Calculated properties

We ran PBEsol on CaAl₂As₂ (space group R-3m) and found that its conventional cell volume (hexagonal axes, Z = 3) is 344.2 Å³.

When W₂CAl (space group R-3m) is calculated with PET-OMAD-S (machine-learned potential), the conventional cell volume (hexagonal axes) is 156.6 Å³ and the number of formula units Z is 3.

We ran r2SCAN on Ti₂Ta₃Ni₁₃Te₂ (space group P-4m2) and found that its conventional cell volume (Z = 1) is 286.4 Å³.

We ran r2SCAN on NaNiH2 (space group P4/mmm) and found that its conventional cell volume is 38.08 Å³ and its number of atoms in the cell is 4.

When AgAl (space group P4/mmm) is calculated with PBEsol, the conventional cell volume is 32.45 Å³ and the number of formula units Z is 1.

When KHCl2 (space group P21/m) is calculated with rev-vdW-DF2 (remark: doubtful), the conventional cell volume (Z = 2) is 202.0 Å³ and the volume per atom is 25.26 Å³.

When Ta₄Pt₄Si₃Ge (space group Cm) is calculated with r2SCAN+SOC, the conventional cell volume is 373.9 Å³ and the number of formula units Z is 2.

When Zr₅O₂ (space group C2/m) is calculated with r2SCAN, the conventional cell volume is 478.5 Å³ and the number of atoms in the cell is 28.